r2SCAN+rVV10 gives UEu3S6 in R-3 an ωp of 0.26 eV, a Fermi velocity vF (rms) of 0.21 ×10⁵ m/s, an electrical resistivity times electron MFP of 173 ×10⁻¹⁶ Ω m², a lowest free-carrier plasma energy of 0.24 eV, a maximum plasma frequency of 0.29 eV and a resistivity × MFP along the best axis of 139 ×10⁻¹⁶ Ω m².